Calculated properties

Crystal	Symmetry	Functional	Result
ScRu2Sn	Fm-3m	DFT (r2SCAN)	energy above hull 0.0 meV/atom; cohesive energy 5.51 eV/atom; states at Fermi level 0.90 per eV per atom; unenhanced Sommerfeld coefficient 8.48 mJ/(mol K²); density 9.35 g/cm³; formation energy with spin-orbit coupling -0.532 eV/atom
RaMoO3	P4/mmm	r²SCAN+U	energy above hull 15 meV/atom; states at Fermi level 0.15 per eV per atom; unenhanced Sommerfeld coefficient 1.75 mJ/(mol K²); density 8.75 g/cm³; formation energy with spin-orbit coupling -2.516 eV/atom
Ca2MgZn2	Immm	DFT (r2SCAN)	energy above hull 12 meV/atom; cohesive energy 1.99 eV/atom; states at Fermi level 0.51 per eV per atom; unenhanced Sommerfeld coefficient 6.05 mJ/(mol K²); density 3.13 g/cm³
ScNi2Al5	I4/mmm	DFT (r2SCAN)	energy above hull 33 meV/atom; cohesive energy 4.48 eV/atom; states at Fermi level 0.37 per eV per atom; unenhanced Sommerfeld coefficient 6.88 mJ/(mol K²); density 4.25 g/cm³
AuAg2In	P4/mmm	DFT (r2SCAN)	lowest optical phonon at the zone centre (negative if imaginary) 68.20 cm⁻¹; mean linear thermal expansion coefficient at 300 K 22.61 10⁻⁶/K; mean Grüneisen parameter at 300 K 3.107; heat capacity at constant pressure at 300 K 105.12 J/(mol K); entropy at 298.15 K 192.68 J/(mol K)
Ag2AuV3S6	P-62m	DFT (r2SCAN)	energy above hull 1 meV/atom; cohesive energy 4.23 eV/atom; states at Fermi level 0.06 per eV per atom; unenhanced Sommerfeld coefficient 1.8 mJ/(mol K²); density 6.06 g/cm³; formation energy with spin-orbit coupling -0.822 eV/atom
Li4CuPu3S8	R-3m	DFT (r2SCAN)	energy above hull 60 meV/atom; cohesive energy 4.29 eV/atom; states at Fermi level 0.60 per eV per atom; unenhanced Sommerfeld coefficient 22.6 mJ/(mol K²); density 5.65 g/cm³; formation energy with spin-orbit coupling -1.569 eV/atom
Sr2MgBi2	Cmc21	r²SCAN+rVV10, harmonic, at constant volume	harmonic heat capacity at 298 K by r2SCAN 121.0 J/(mol K)
BaEuAg2P2	P-3m1	DFT (r2SCAN)	energy above hull 1 meV/atom; cohesive energy 3.68 eV/atom; states at Fermi level 0.11 per eV per atom; unenhanced Sommerfeld coefficient 1.50 mJ/(mol K²); density 6.52 g/cm³
Pt4In7Sn	P-43m	PET-OMAD-S (machine-learned potential)	mean linear thermal expansion coefficient at 300 K 12.81 10⁻⁶/K; mean Grüneisen parameter at 300 K 2.019; heat capacity at constant pressure at 300 K 298.4 J/(mol K); entropy at 298.15 K 516.5 J/(mol K)
CsPaO3	Pm-3m	r²SCAN, harmonic	ratio of the lowest phonon gap's upper edge to its lower (1 if there is no gap) by r2SCAN 1.74; zero-point energy by r2SCAN 43.2 meV per atom; vibrational entropy at 298 K by r2SCAN 140.5 J/(mol K)
Ga2SnO4	Ama2	DFT (r2SCAN)	isochoric heat capacity (50 K) 30.8 J/(mol K); isochoric heat capacity (100 K) 66.5 J/(mol K); isochoric heat capacity (200 K) 109.9 J/(mol K); isochoric heat capacity (298 K) 134.4 J/(mol K); isochoric heat capacity (600 K) 161.7 J/(mol K); isochoric heat capacity (1000 K) 169.4 J/(mol K)
Ag2Au4In	I4/mmm	DFT (r2SCAN)	energy above hull 83 meV/atom; cohesive energy 3.17 eV/atom; states at Fermi level 0.29 per eV per atom; unenhanced Sommerfeld coefficient 4.76 mJ/(mol K²); density 13.85 g/cm³; formation energy with spin-orbit coupling -0.041 eV/atom
La5Ga3	C2/m	DFT (r2SCAN)	energy above hull 40 meV/atom; cohesive energy 4.04 eV/atom; states at Fermi level 0.94 per eV per atom; unenhanced Sommerfeld coefficient 17.76 mJ/(mol K²); density 6.12 g/cm³
K2FeF5	Pnma	r²SCAN+U	isochoric heat capacity (50 K) 49.6 J/(mol K); isochoric heat capacity (100 K) 104.8 J/(mol K); isochoric heat capacity (200 K) 156.0 J/(mol K); isochoric heat capacity (298 K) 176.0 J/(mol K); isochoric heat capacity (600 K) 192.8 J/(mol K); isochoric heat capacity (1000 K) 196.8 J/(mol K)
MoTeO6	R-3	a learned potential, harmonic, on a structure that the potential relaxed and DFT didn't	ratio of the lowest phonon gap's upper edge to its lower (1 if there is no gap) by a learned potential 1.04; zero-point energy by a learned potential 75.9 meV per atom; vibrational entropy at 298 K by a learned potential 134.4 J/(mol K)